DFT results

## tetragonal ordered In0.25Ga0.75P in I-42m, No. 121, using the InGa3As4 cell parameters
GLLB-SC results
theoretical band gap: 1.3 eV

## Rb3Sb7 in R3m
DFT-HSE06 results
theoretical direct gap E_g^dir: 1.11 eV

## EuAu2InO4 in P2/m
DFT-r2SCAN results
calculated density: 9.30 g/cc
energy above the lowest-energy combination of other phases: 84 meV per atom
E_coh: 4.41 eV atom⁻¹
DOS(E_F): 0.04 per eV per atom

## tetragonal KO in I4/mmm, No. 139
r2SCAN+U results
calculated density: 2.20 g/cc
expt.: KO (Cmce): density = 2.4 g/cm³